Task: estimate the r2SCAN+rVV10 result for orthorhombic K₂NiAs₂ (Cmcm).
Answer: elastic shear modulus 15 GPa and elastic modulus (E) 38 GPa

Q: What does r2SCAN+rVV10 give for a bilayer with CaI₂ on top of In2Se3-tet?
A: The E_bind is 9.14 meV/Å^2, the d_int is 3.66 Å and the interface dipole is -0.0578 eV.

Task: estimate the r²SCAN result for trigonal Mg₅CdO₆ (P3̄m1).
Answer: atomic volume 9.9 Å^3/atom

Q: What does HSE06 give for tetragonal Sr₂SnAgN (P4/mmm)?
A: The computed electronic band gap is 0.00 eV.

Task: estimate the r²SCAN result for tetragonal Ba₂Ag₃AuGa₄ (P4̄m2).
Answer: incompressibility 56 GPa

Task: estimate the r2SCAN+rVV10 result for the V_Fe× defect (next to 9 Fe and 3 Ni) in monoclinic Fe₂CoNi (Cm) (36-atom cell, from the pure elements) (remark: doubtful: it includes the strain energy of another functional's geometry).
Answer: formation energy E_f 1.79 eV

Task: estimate the r2SCAN with spin-orbit coupling, by independent particles and with the shift to HSE06's gap, at long wavelengths result for triclinic LaBiTc₂O₁₀ (P1) (gap: HSE06, wavelength: 589, thickness: 500).
Answer: independent-particle refractive index with SOC in the long-wavelength limit 2.21 and independent-particle birefringence in the long-wavelength limit including SOC 0.047

Task: estimate the r²SCAN result for the (0 1 0) surface of orthorhombic TaMo₇ (Immm).
Answer: surface energy γ 3.04 J/m2

Q: What does r2SCAN shifted to the HSE06 gap give for K5SbO5 (C2)?
A: The photon energy hν at the 1 per micron onset of direct absorption is 3.44 eV, the computed absorption onset energy minus bandgap is 0.58 eV, the photon energy hν at the 10 per micron onset of direct absorption is 4.41 eV, the direct contribution to the absorption coefficient at 589 nm is 0.00 per μm and the photovoltaic efficiency limit of a 0.5 μm film from direct optical transitions is 1.5 %.

Task: estimate the r2SCAN+U result for monoclinic MnGaTeO₆ (C2/c).
Answer: magnitude of m_s(Mn) with SOC 3.47 μ_B and net spin moment with SOC 4.00 μB per formula unit

Q: What does r2SCAN+rVV10 give for monoclinic Na₂SiSe₄ (C2/m)?
A: The electron effective mass for density of states calculations is 0.78 m_e, the conduction band effective density of states N_c at 300 K is 1.7e+19 cm⁻³, the energy separation between the two lowest conduction bands is 0.96 eV, the hole mass is 0.95 m_e, the hole DOS effective mass is 1.2 m_e and the effective density of states at the valence band edge at 300 K is 3.2e+19 cm⁻³.

Q: What does r2SCAN+rVV10 give for orthorhombic La₃BiSb₂ (Immm)?
A: The elastic shear modulus is 32.5 GPa, the elastic modulus (E) is 81.6 GPa, the Poisson coefficient is 0.26, the mass density is 6.81 g/cm3, the bulk modulus is 55.8 GPa and the universal elastic anisotropy index is 1.5.

Task: estimate the r²SCAN result for Sc2HfIr (Cmcm).
Answer: Bader partial charge averaged over Sc sites 1.38 e, Bader partial charge averaged over Hf sites 0.12 e and Bader partial charge averaged over Ir sites -2.89 e

Q: What does r2SCAN+rVV10 give for rhombohedral CsTl₂InCl₆ (R3̄)?
A: The energy separation between the two highest valence bands is 0.25 eV.

Task: estimate the r²SCAN result for Sc2WO6 (P42/mnm).
Answer: electric field gradient (EFG) V_zz at scandium nuclei 1.76 ×10²¹ V/m², EFG asymmetry parameter η at the Sc site 0.08, magnitude of the Sc quadrupole coupling constant 9.34 MHz, maximum scandium nuclear quadrupole resonance (NQR) frequency 2.00 MHz, electric field gradient (EFG) V_zz at tungsten nuclei -11.3 ×10²¹ V/m² and EFG asymmetry parameter η at the W site 0.51

Task: estimate the r2SCAN+rVV10 result for a random alloy of In₀.₂₃₃Ca₀.₇₆₇Te (Fm3̄m).
Answer: average In–Te bond length 3.16 Å and average Ca–Te bond length 3.17 Å

Q: What does r²SCAN give for monoclinic Li₄HfRuO₆ (C2)?
A: The electric field gradient (EFG) V_zz at hafnium nuclei is 5.48 ×10²¹ V/m², the EFG asymmetry parameter η at the Hf site is 0.61, the magnitude of the Hf quadrupole coupling constant is 447 MHz, the maximum hafnium nuclear quadrupole resonance (NQR) frequency is 91.9 MHz, the electric field gradient (EFG) V_zz at ruthenium nuclei is 20.8 ×10²¹ V/m² and the EFG asymmetry parameter η at the Ru site is 0.16.

Task: estimate the r²SCAN result for Zr2Pt2GeSn (R3m).
Answer: average ε_∞ 15.85 and isotropically averaged refractive index n(λ → ∞) 3.981

Q: What does r2SCAN+rVV10 give for the (1 1 1) surface of monoclinic Li₄Sr₄Sb₃As (Pm) (remark: may be polar)?
A: The surface energy γ is 0.82 J/m2.

Task: estimate the HSE06 result for Al on In's site next to Mg on In's site in bixbyite In2O3 (Ia-3) (remark: the host may rearrange around Al_In–Mg_In(+2); the host may rearrange around Mg_In(+1)).
Answer: pairing energy for Fermi level at the host's own trapped hole's level (energy cost of separating the pair) 0.08 eV

Q: What does PBEsol give for trigonal Cu₃Pt₂Ni (P3m1)?
A: The ΔE_f is -0.02 eV/atom.

Q: What does r2SCAN+rVV10 give for an YB₂(101̄1)/LaCd(111) junction?
A: The work of separation W_sep is 2.19 J/m2, the minimum interfacial distance is 2.45 Å and the work function of YB₂ minus that of LaCd is -0.262 eV.

Task: estimate the HSE06 result for triclinic C₂₈H₃₆O₂S₄Si₂ (P1̄).
Answer: computed direct band gap 0.67 eV and computed E_gap with SO coupling 0.68 eV

Task: estimate the PBEsol result for the (112̄0) surface of trigonal MgBe₂P₂ (P3̄m1) (5.4 Å film).
Answer: surface energy γ 1.09 J/m2